Simulation summary

With DFT (r2SCAN), we obtain for LaGe3 in R-3m, #166 a magnetization M of 0.00 μ_B/atom. Calculations on Pb3GeTe4 in R-3m, #166 with rev-vdW-DF2 yield a magnetization M of 0.00 μ_B/atom. Calculations on LiCo2FeS4 in Pc, #7 with DFT (r2SCAN) yield a magnetization M of 0.12 μ_B/atom. With DFT (r2SCAN), we obtain for Na20Sr6P3 in P-3, #147 a magnetization M of 0.00 μ_B/atom. Calculations on KHgAs in P6_3/mmc, #194 with r2SCAN+rVV10 yield a magnetization M of 0.00 μ_B/atom. With DFT (r2SCAN), we obtain for K3Pt5Au in Imma, #74 a magnetization M of 0.00 μ_B/atom. With DFT (PBE), we obtain for Mg2MnH7 in Cmcm a magnetization M of 0.00 μ_B/atom. Calculations on LiSr2SbO in P4/mmm, #123 with DFT (r2SCAN) yield a magnetization M of 0.00 μ_B/atom.